| Crystal | Space group | Functional | Result |
|---|---|---|---|
| tetragonal BaSbSr | I4/mmm, no. 139 | DFT-PBEsol | unit cell volume (12 atoms) 454.6 Å³ |
| Na2Rh2GaAs | P4mm | DFT-r2SCAN | unit cell volume (6 atoms) 117.0 Å³ |
| trigonal Mo2Ti | P-3m1, no. 164 | DFT-r2SCAN | unit cell volume (Z = 3) 141.0 Å³ |
| WGa3 | Pmm2 | DFT-PBEsol | unit cell volume 61.16 Å³; number of formula units Z 1 |
| monoclinic GdO6VW | P21, no. 4 | DFT-r2SCAN | unit cell volume (Z = 2) 222.7 Å³ |
| rhombohedral Cu2Ni2Zn | R-3m, no. 166 | DFT-PBEsol | conventional cell volume (hexagonal axes) 169.0 Å³; number of formula units Z 3; volume per atom 11.27 Å³ |
| tetragonal AgCoLa2Sb4 | P4/nmm, no. 129 | DFT-r2SCAN | conventional cell volume (Z = 2) 412.6 Å³; volume per atom 25.79 Å³ |
| orthorhombic BC3Nb6 | Amm2, no. 38 | DFT-r2SCAN | unit-cell volume 244.5 Å³; number of formula units Z 2; volume per atom 12.23 Å³ |
| WC-type niobium nitride | - | DFT-r2SCAN | conventional cell volume 21.72 Å³; number of formula units Z 1 |
| tetragonal CuIn4Ni | P4/mmm, no. 123 | DFT-r2SCAN | unit cell volume (Z = 1) 120.4 Å³ |
| trigonal CSiSn2 | P3m1, no. 156 | DFT-PBE | cell volume V (8 atoms) 164.6 Å³ |
| cubic Ir7W | Fm-3m, no. 225 | GFN1-xTB (tight binding) | unit cell volume (Z = 4) 488.5 Å³; volume per atom 15.26 Å³ |
| tetragonal CsP2Ru2 | I4/mmm, no. 139 | DFT-PBE | unit cell volume 233.4 Å³; number of formula units Z 2 |
| hexagonal BeLaSi | P-6m2, no. 187 | DFT-r2SCAN | unit-cell volume (Z = 1) 61.29 Å³; volume per atom 20.43 Å³ |
| monoclinic La3SbTe3 | C2, no. 5 | DFT-r2SCAN | unit cell volume 918.1 Å³; number of formula units Z 4; volume per atom 32.79 Å³ |
| monoclinic BrIPtTe | P21/m, no. 11 | optB86b-vdW | unit-cell volume (8 atoms) 221.1 Å³; volume per atom 27.64 Å³ |
| PrGa3(BO3)4 | R32 | DFT-r2SCAN | unit cell volume (hexagonal axes, 60 atoms) 591.0 Å³ |
| tetragonal thallium gallium telluride (TlGaTe2) | I4/mcm, no. 140 | HSE06+D3 | conventional cell volume 460.5 Å³; number of atoms in the cell 16 |
| rhombohedral AsFr4PZn | R3m, no. 160 | DFT-r2SCAN | conventional cell volume (hexagonal axes, Z = 3) 982.6 Å³; volume per atom 46.79 Å³ |
| In5AlN6 | R3 | PET-OMAD-S (machine-learned potential) | unit cell volume (hexagonal axes, Z = 3) 523.7 Å³ |
| orthorhombic Na2S6Sn2Zn | Fdd2, no. 43 | BEEF-vdW | unit cell volume 2360 Å³; number of atoms in the cell 88 |
| tetragonal LuSiTi | P4/nmm, no. 129 | DFT-r2SCAN | conventional cell volume (Z = 2) 116.3 Å³ |
| orthorhombic SRO (SrRuO3) | Imma, no. 74 | DFT-PBEsol | unit cell volume (20 atoms) 238.1 Å³; volume per atom 11.91 Å³ |
| tetragonal ordered Sn0.5Si6.5Pb | P-42m, no. 111 | SG4 | unit cell volume (16 atoms) 360.8 Å³ |